First-principles data

## V5C2 (C2/m), (001) surface
r2SCAN results
work function: 4.39 eV